Within PBEsol, Au5Si3 (space group Imm2) is found to have a net moment per formula unit of 0.00 μB.